According to PBEsol, FeGeNi2 (Fm-3m) (remark: without LO-TO splitting) has a maximum zone-center phonon frequency (no LO-TO splitting) of 226 1/cm. According to HSE06, Ba2BrInO3 (P4/nmm) (+2% biaxial strain parallel to (001), zero out-of-plane strain) has a computed lowest direct bandgap of 3.576 eV. According to r2SCAN, As8Fe3Pt (P2/m) has a ρλ figure of merit along the worst transport axis of 119 ×10⁻¹⁶ Ω m² and a spin polarization of the current of -19 %. According to r²SCAN+rVV10, H2O4PbZn (P21/c) has a bulk modulus K of 136 GPa. At the PBEsol level, lithium hexahydridoplatinate(IV) (Li2PtH6) (Fm-3m) (biaxial ε∥ = +2.4%, (001) plane) shows a static dielectric constant of 11.9. At the r2SCAN level, the Ir4Si5 (001) surface (P21/m) (terminated by Si over Ir) shows a work function of 4.69 eV. At the r2SCAN level, glassy Zr62Ni38 (at.%) (remark: a learned potential made the glass; this method failed its lab check) shows a κ_total(100 K) of 1.92 W m⁻¹ K⁻¹, a κ_total(150 K) of 2.71 W m⁻¹ K⁻¹, a κ_total(200 K) of 3.47 W m⁻¹ K⁻¹, a κ_total(250 K) of 4.21 W m⁻¹ K⁻¹, a κ_total(400 K) of 6.44 W m⁻¹ K⁻¹ and a κ_total(500 K) of 7.93 W m⁻¹ K⁻¹. According to r2SCAN, Cd2GeSe4 (I-4) has a r2SCAN band gap without spin-orbit coupling of 1.46 eV.